Simulation summary

(001)-oriented Pd2LaSi2 surface (I4/mmm, no. 139), La termination above Si by DFT-r2SCAN -> work function φ 2.39 eV
(110)-oriented Co3Mn5 surface (Cmmm, no. 65), 2 Mn termination above Co by DFT-r2SCAN -> work function φ 4.01 eV
(10-11)-oriented Ga2Ti5C3 surface (R-3m, no. 166), Ti termination above C, Ga, Ti and Ti by DFT-r2SCAN -> work function φ 3.28 eV
(101)-oriented Al4FeSc2Ge2 surface (I4/mmm, no. 139), film thickness 7.8 Å by DFT-r2SCAN -> work function φ 4.22 eV
(12-32)-oriented Y6SbS6 surface (R-3, no. 148) by DFT-r2SCAN -> work function φ 2.78 eV
Au2InAl3 (R-3m), (10-17) surface by DFT-r2SCAN -> work function φ 4.31 eV
TaZrHf2S8 (C2/m, no. 12), two-dimensional (2D) nanosheet, 1-layer-thick film by rev-vdW-DF2 -> work function φ 5.43 eV
(001)-oriented Ru2HoSiC surface (Cmcm, no. 63), HoSi termination above Ru by DFT-r2SCAN -> work function φ 3.36 eV
LaTi2Ga4 (I4/mmm), (100) surface, 6.8 Å film by DFT-PBEsol -> work function φ 4.33 eV
La5Sn3C (P63/mcm), (0001) surface, ending in La2C over La3Sn3 by DFT-r2SCAN -> work function φ 2.00 eV
(11-24)-oriented AlPtSc surface (P6_3/mmc, no. 194) by DFT-r2SCAN -> work function φ 3.83 eV
(021)-oriented base-centered orthorhombic (BCO) nickel titanium surface, Ni termination above Ti by DFT-r2SCAN -> work function φ 4.64 eV
(001)-oriented LaAsO surface (P2_1/m, no. 11), As termination above As by DFT-r2SCAN -> work function φ 4.75 eV
(10-1)-oriented Nb2S3 surface (P2_1/m, no. 11), S termination above S and S by DFT-r2SCAN -> work function φ 4.84 eV
(30-1)-oriented Hf2S3 surface (Cc, no. 9), Hf2S3 termination above Hf2S3 by DFT-r2SCAN -> work function φ 4.39 eV
BiCa, thin (10-10)-oriented layer, about 13 Å thick, with barium in place of the outermost calcium by DFT-PBEsol (remark: doubtful) -> work function φ 1.36 eV